DFT results

| Formula | Symmetry | Case | Theory | Remark | Result |
|---|---|---|---|---|---|
| Y2(CO3)3 | I213 | Cl on O's site, site 12b at 0.48 0 0.25, in the growth that favours it most | r2SCAN with HSE06 band edges | further charges may be stable | defect formation enthalpy with the Fermi energy at midgap 1.94 eV |
| cubic SrTiO₃(100)/monoclinic Li₃TaO₄(001) stack | - | - | r2SCAN+rVV10 | - | ideal work of separation (W_sep) 1.26 J/m2; shortest interatomic distance across the interface 1.94 angstrom; interface dipole potential 0.392 eV |
| ordered Hf₀.₅Ti₀.₅Si₂ | Amm2, orthorhombic | - | r²SCAN | - | worst-axis resistivity scaling figure of merit ρ_0 × λ 59.8 ×10⁻¹⁶ Ω m² |
| TiFe3 | P4/mmm | - | r²SCAN | - | net magnetization 1.4 μB/atom |